First-principles data

When rocksalt MgS is calculated with revTPSS, the unit cell volume (8 atoms) is 141.6 Å³ and the volume per atom is 17.70 Å³.
We ran r2SCAN meta-GGA on MoBe [Pm-3m] and found that its unit cell volume (Z = 1) is 23.90 Å³.
We ran DFT (PBEsol) on Y2Ti2SiGe [Imma] and found that its unit cell volume is 483.6 Å³ and its number of atoms in the cell is 24.
We ran GAM on MoPtNi2 [I4/mmm] and found that its unit cell volume is 105.4 Å³ and its number of atoms in the cell is 8.
When Y2Rh2Cu [Immm] is calculated with r2SCAN meta-GGA, the unit cell volume (Z = 2) is 192.6 Å³.
When Be2Nb [P6/mmm] is calculated with LAK, the unit cell volume (3 atoms) is 35.95 Å³.
We ran r2SCAN meta-GGA on Y2CuHfO6 [Pc] and found that its unit cell volume (Z = 2) is 241.2 Å³.
When FrGaTe2 [I4/mcm] is calculated with r2SCAN+rVV10, the unit cell volume (16 atoms) is 608.6 Å³.
We ran DFT (PBE) on Mn3Sb2Te2 [C2/m] and found that its unit cell volume (14 atoms) is 317.4 Å³.
We ran DFT (PBEsol) on L12 Ni3Pd and found that its unit cell volume is 46.10 Å³, its number of atoms in the cell is 4 and its volume per atom is 11.52 Å³.
We ran DFT (PBEsol) on TaWMo [I4mm] and found that its unit cell volume is 96.72 Å³, its number of formula units Z is 2 and its volume per atom is 16.12 Å³.
When Ti2Ni4SnGa [P4/mmm] is calculated with MS1, the unit cell volume is 106.8 Å³, the number of atoms in the cell is 8 and the volume per atom is 13.35 Å³.
When Ag2InGa2Sn3 [C222] is calculated with r2SCAN meta-GGA, the unit cell volume is 355.5 Å³ and the number of atoms in the cell is 16.
We ran r2SCAN meta-GGA on LiSc3O4 [I4/mmm] and found that its unit cell volume (16 atoms) is 165.6 Å³.
When PrCuO2 [R-3m] is calculated with r2SCAN meta-GGA, the unit cell volume (hexagonal axes) is 211.6 Å³ and the number of formula units Z is 3.
When As3Se2S2 [C2/m] is calculated with r2SCAN meta-GGA, the unit cell volume is 342.1 Å³ and the number of formula units Z is 2.